{"formula": "VNa3B6O13", "sg": "P2_12_12_1, #19", "xc": "r²SCAN+D3", "formation energy [eV/atom]": -2.56}